## 1T-niobium diselenide, pressurized to 8 GPa
r2SCAN+D3(BJ) results
density of states within about 0.2 eV of the Fermi level: 0.493 states/eV per atom
mean Fermi velocity: 5.571 10⁵ m/s

## trigonal ordered SnSSe$_{0.5}$Te$_{0.5}$ [No. 156], -1% uniaxial strain parallel to [1$\bar{1}$00]
r2SCAN+D3(BJ) results
density of states within about 0.2 eV of the Fermi level: 0.186 states/eV per atom
energy relative to the unstrained cell: 0.593 meV/atom
uniaxial stress, positive in tension: -0.816 GPa

## Fe5Co2Pd [I-4m2], +1.5% biaxial strain in the (001) plane
r2SCAN-L results
density of states within about 0.2 eV of the Fermi level: 0.818 states/eV per atom
spin polarisation near the Fermi level: -69.41 %
largest spin moment on one atom: 2.772 μB

## Y2LuGaO [P4/mmm], at 15 GPa
r2SCAN+rVV10 results
density of states within about 0.2 eV of the Fermi level: 0.438 states/eV per atom

## orthorhombic NiCuAg$_8$ [No. 65], -3% (001) biaxial strain
r2SCAN meta-GGA results
density of states within about 0.2 eV of the Fermi level: 0.325 states/eV per atom
mean in-plane stress, positive in tension: -4.388 GPa

## orthorhombic Fe$_2$CrSi$_3$ [No. 65]
HSE06 hybrid DFT results
density of states within about 0.2 eV of the Fermi level: 0.218 states/eV per atom
spin polarisation near the Fermi level: -8.56 %
largest spin moment on one atom: 2.286 μB

## orthorhombic WGeSi [No. 43]
PBEsol+SOC results
density of states within about 0.2 eV of the Fermi level: 0.405 states/eV per atom

## tetragonal Co$_3$Ta [No. 139]
BEEF-vdW results
density of states within about 0.2 eV of the Fermi level: 1.052 states/eV per atom
mean Fermi velocity: 2.588 10⁵ m/s
spin polarisation near the Fermi level: -52.90 %
largest spin moment on one atom: 0.961 μB

## Ti2CoGa [P4/mmm], (110) surface, 7.8 Å film
DFT (PBEsol) results
density of states within about 0.2 eV of the Fermi level: 1.042 states/eV per atom

## Nb8Pd [Fmmm]
DFT (PBEsol) results
density of states within about 0.2 eV of the Fermi level: 0.922 states/eV per atom
shear modulus (Hill average): 58.79 GPa
Young's modulus (Hill average): 159.9 GPa
Poisson's ratio (Hill average): 0.360
longitudinal speed of sound in a polycrystal: 5.431 km/s
transverse speed of sound in a polycrystal: 2.537 km/s

## cubic Mn$_2$Cr [No. 227]
DFT (PBEsol) results
density of states within about 0.2 eV of the Fermi level: 1.430 states/eV per atom

## tetragonal Al$_4$CuNi$_2$ [No. 139]
HSE06 hybrid DFT results
density of states within about 0.2 eV of the Fermi level: 0.263 states/eV per atom

## 3R-tantalum diselenide, pressurized to 6 GPa
rVV10 results
density of states within about 0.2 eV of the Fermi level: 0.801 states/eV per atom
mean Fermi velocity: 2.810 10⁵ m/s

## NbCu2Pt [P4/mmm]
DFT (PBEsol) results
density of states within about 0.2 eV of the Fermi level: 1.228 states/eV per atom
mean Fermi velocity: 2.983 10⁵ m/s
shear modulus (Hill average): 24.35 GPa
Young's modulus (Hill average): 70.10 GPa
elastic constant C11: 249.6 GPa
elastic constant C12: 226.7 GPa

## tetragonal Au$_3$Zr$_2$Mg [No. 123], with the lattice vectors of MgTi$_2$Au$_3$
r2SCAN+rVV10 results
density of states within about 0.2 eV of the Fermi level: 0.636 states/eV per atom

## monoclinic Bi$_2$SnAu$_2$ [No. 11]
DFT-LDA results
density of states within about 0.2 eV of the Fermi level: 0.385 states/eV per atom